## interfacial In occupying Ge or Si lattice sites in the SiO2/Si0.5Ge0.5(001) heterostructure, 1.62×10¹⁴ per cm²
DFT-r2SCAN results
remark: energies inside the insulator are largely the cost of charging the slab; an idealized interface; this method failed its lab check
total energy with the impurity replacing Si in the first atomic layer of Si0.5Ge0.5 minus that with it at the main interface site: 1.09 eV
relative energy (Si site in bulk-like SiO2 vs. main interface site): 5.64 eV
ΔE (main interface site → interstitial site in bulk SiO2): 1.67 eV

## CuAgBiF8 [Cm, no. 8], -2.25% uniaxial strain along [100]
DFT-r2SCAN results
V/N: 14 Å3/atom

## Mg3Rh2Cu [Cmmm, no. 65], compare: elements
RPBE results
RPBE equilibrium volume: 15.75 Å3/atom
RPBE formation energy: -0.385 eV atom⁻¹

## CeOs4P12 [Im-3, no. 204]
BLYP results
elastic stiffness constant C33: 294 GPa
elastic stiffness constant C44: 109 GPa
elastic stiffness constant C66: 109 GPa

## CaGa5 [I4/mmm, no. 139]
DFT-r2SCAN results
EFG Vzz (Ca): 0.15 ×10²¹ V/m²
asymmetry parameter of the electric field gradient at Ca: 0.00
magnitude of e²qQ/h at the Ca site: 0.149 MHz
Ca NQR frequency ν_NQR (highest line): 0.032 MHz

## K3LiSi4 [Pnma, no. 62]
DFT-r2SCAN results
B0: 20 GPa

## In2AsP(001) surface [P-4m2, no. 115], terminated by a half layer of In, with As beneath, from the bulk band edges
r2SCAN+rVV10 results
E_vac − E_VBM: 4.8 eV

## orthorhombic VB (010)/cubic InSb (100) junction
r2SCAN+rVV10 results
closest atomic contact across the interface: 2.65 Å
interfacial dipole: 0.32 eV

## ekanite (Ca2ThSi8O20)
DFT-r2SCAN results
remark: signs depend on the cell's orientation
electro-optic coefficient r41: 0.25 pm/V

## C3H6IN3S2 [C2/c]
r2SCAN+rVV10 results
formation energy relative to the convex hull: 139 meV atom⁻¹
E_coh: 4.08 eV atom⁻¹
crystallographic density Dx: 2.30 g/cm³
formation energy per atom including spin-orbit coupling: -0.138 eV atom⁻¹

## CaIn(PO4)2 [C2/m, no. 12]
DFT-r2SCAN results
elastic constant C11: 85.9 GPa
elastic constant C12: 42.7 GPa
elastic constant C13: 41.1 GPa
elastic constant C22: 187 GPa
elastic constant C23: 69.0 GPa
elastic constant C33: 115 GPa

## KTaTe2 [P6_3/mmc, no. 194], temperature: 300, mass of: K, mass: 23.0
Boltzmann equation in PET-MAD, on a structure that the potential relaxed and DFT didn't, with K's mass set to 23 results
wave-like tunneling fraction of κL at 300 K from the Boltzmann transport equation with a machine learning potential and one element's atomic mass altered: 4.12 %
MLP-BTE ratio of four-phonon to total scattering for heat-conducting modes at T = 300 K, with the mass of one atomic species altered: 8.3 %
phonon MFP at 50% κL accumulation at 300 K from the MLIP-based BTE with the atomic mass of one element modified: 22.1 nm
phonon BTE thermal conductivity in the a direction at 300 K from an ML potential with a modified mass for one atomic species: 4.28 W m-1 K-1
lattice thermal conductivity along the b axis at 300 K from the Boltzmann transport equation using a machine-learning potential with the atomic mass of one element changed: 4.28 W m-1 K-1
c-axis κL at 300 K (MLIP, phonon BTE, one element's mass modified): 2.17 W m-1 K-1

## BaMg2Si2O7 [C2/c, no. 15]
r2SCAN shifted to the HSE06 gap results
refractive index at 589 nm in a direction 10° from the a axis: 1.64
refractive index along the b axis at 589 nm: 1.65
RI at 589 nm (10° from the c axis): 1.66

## Sr2Pt2ZnAl [Ibam, no. 72]
DFT-r2SCAN results
modulus of elasticity in shear: 20.9 GPa
Young's modulus (Y): 55.9 GPa
Poisson's ratio: 0.34
crystallographic density Dx: 7.86 g/cm³
hydrostatic bulk modulus: 57.5 GPa
universal anisotropy index (5G_V/GR + KV/KR − 6): 1.5

## mazorite (Ba3P2O8)
DFT-PBEsol results
minimum optical phonon frequency ω_min at the Γ point (imaginary modes negative): 59.58 cm-1
mean high-frequency relative permittivity: 3.384
long-wavelength index of refraction (isotropic average): 1.839
optical birefringence (extraordinary minus ordinary): -0.004
lab value: refractive index = 1.645 (at 589 nm, greatest principal value)

## MnRhGe [Ima2]
DFT-r2SCAN results
remark: metallic, and in good metals electrons carry most of the heat
bulk modulus divided by modulus of rigidity: 2.46
longitudinal wave speed cL: 5.25 km/s
shear wave velocity: 2.70 km/s
average speed of sound: 3.02 km/s
θD: 367 K
minimum lattice thermal conductivity: 0.99 W m-1 K-1

## V2GaC [R3m, no. 160]
DFT-PBEsol results
minimum optical phonon frequency ω_min at the Γ point (imaginary modes negative): 124.7 cm-1
e-ph resistivity at 300 K (I ∥ ab): 11.36 μΩ cm
phonon-limited electrical resistivity ρc at 300 K: 53.39 μΩ cm
EPC constant λ: 0.224
electronic MFP λe (T = 300 K): 8.546 nm

## Cs2Y2ZrSe6 [C2/m, no. 12]
DFT-HSE06 results
calculated band gap: 2.2 eV

## Sr2As2O2S3 [C2/m, no. 12]
PBEsol+D3(BJ) results
harmonic mean of the directional hole effective masses: 0.376 m₀

## CdTiN2 [R-3m]
N12-SX results
calculated Eg^dir: 2.220 eV

## Fe2CoIr5 [I4/mmm, no. 139]
DFT-r2SCAN results
EFG Vzz (Fe): 1.40 ×10²¹ V/m²
EFG Vzz (Co): -2.47 ×10²¹ V/m²
asymmetry parameter of the electric field gradient at Co: 0.00
magnitude of e²qQ/h at the Co site: 25.1 MHz
Co NQR frequency ν_NQR (highest line): 5.39 MHz

## NiPdS4 [C2/c]
r2SCAN+rVV10 results
product of resistivity and electron mean free path along the least favourable axis: 513 ×10⁻¹⁶ Ω m²

## Ni-W glass (50 at.% W, balance Ni)
DFT-r2SCAN results
remark: a learned potential made the glass
dens.: 15.104 g/cm³
average coordination number: 12.34
mean nearest-neighbour bond distance: 2.663 Å
ΔE_form: 0.209 eV atom⁻¹

## Pt2InBi2 [P2_1/m, no. 11]
DFT-r2SCAN results
average QTAIM charge of Pt: -0.91 e
average QTAIM charge of In: 0.82 e
average QTAIM charge of Bi: 0.50 e

## SnFBr [P21/m]
DFT-HSE06 results
calculated widest band gap in the vicinity of the Fermi level: 3.337 eV
calculated HOMO-LUMO gap: 3.337 eV

## SrGa2Bi2 [P2/m, no. 10]
r2SCAN+rVV10 results
centre of gravity of the occupied Bi 6p states with respect to the Fermi energy: -2.54 eV

## LiAuO2 [Cmcm, no. 63]
AM05 results
calculated band gap: 1.0 eV

## CaLaCu2 [P6_3/mmc, no. 194]
DFT-r2SCAN results
avg. Bader vol. (Ca): 15.8 Å³
avg. Bader vol. (La): 26.1 Å³
avg. Bader vol. (Cu): 26.0 Å³

## Hf8TiGe15O48 [P1, no. 1], no spin
DFT-r2SCAN results
crystallographic density Dx: 5.45 g/cm³
E_coh: 5.94 eV atom⁻¹

## Sc12C5O [C2/m, no. 12]
DFT-r2SCAN results
E_f: -0.8 eV atom⁻¹

## CsNiVBr6 [C2, no. 5]
r2SCAN+U+rVV10 results
formation energy relative to the convex hull: 64 meV atom⁻¹
crystallographic density Dx: 3.93 g/cm³

## Cd3PI2Cl [Pm, no. 6]
r2SCAN+rVV10 results
EFG Vzz (P): 1.31 ×10²¹ V/m²
asymmetry parameter of the electric field gradient at P: 0.58
EFG Vzz (Cl): -9.16 ×10²¹ V/m²
asymmetry parameter of the electric field gradient at Cl: 0.24
magnitude of e²qQ/h at the Cl site: 18.1 MHz
Cl NQR frequency ν_NQR (highest line): 9.13 MHz